* intermetallic La<sub>3</sub>CoSn<sub>7</sub> (Amm2): r²SCAN+rVV10 cell volume (Z = 2) 578.6 Å³
* SrRhAsH (P4/nmm): r2SCAN cell volume 142.8 Å³, number of atoms in the cell 8
* ordered AlP<sub>0.5</sub>As<sub>0.5</sub> (Cm): GFN1-xTB (tight binding) cell volume 343.2 Å³, number of atoms in the cell 16, volume per atom 21.45 Å³
* titanium hafnium niobium nitride TiHfNbN<sub>3</sub> (P3m1): SCAN cell volume 63.78 Å³, number of formula units Z 1, volume per atom 10.63 Å³
* NaHg(SO<sub>4</sub>)F (C2/c): r2SCAN cell volume 445.4 Å³, number of atoms in the cell 32
* indium titanium nitride In<sub>2</sub>Ti<sub>3</sub>N<sub>4</sub> (P-3m1): LDA cell volume (9 atoms) 110.3 Å³, volume per atom 12.26 Å³
* cesium rubidium beryllium phosphide Cs<sub>2</sub>Rb<sub>2</sub>BeP<sub>2</sub> (R-3m): WC cell volume (hexagonal axes) 778.9 Å³, number of atoms in the cell 21
* potassium tetrafluoroindate (Cmcm): r2SCAN cell volume 425.0 Å³, number of formula units Z 4, volume per atom 17.71 Å³
* MoCoB (Pnma): r2SCAN cell volume 120.7 Å³, number of atoms in the cell 12, volume per atom 10.06 Å³
* NbV<sub>2</sub>Ge<sub>2</sub>Si<sub>4</sub> (Fmm2): PBEsol cell volume 496.4 Å³, number of formula units Z 4, volume per atom 13.79 Å³
* intermetallic TiPdPtZn (I-4m2): r2SCAN cell volume (8 atoms) 116.7 Å³
* LaYB<sub>4</sub>C<sub>4</sub> (P4/m): r2SCAN cell volume 109.5 Å³, number of formula units Z 1, volume per atom 10.95 Å³
* intermetallic SmNiSn<sub>4</sub> (Cmcm): PBE cell volume (24 atoms) 578.9 Å³
* calcium cadmium bismuth antimonide Ca<sub>3</sub>Cd<sub>6</sub>BiSb<sub>2</sub> (C2/m): PBEsol cell volume 587.5 Å³, number of atoms in the cell 24
* Sc6In2ON (P4/mmm): PBEsol cell volume (Z = 1) 171.4 Å³
* manganese monosilicide (Cmcm): r2SCAN cell volume (8 atoms) 98.96 Å³, volume per atom 12.37 Å³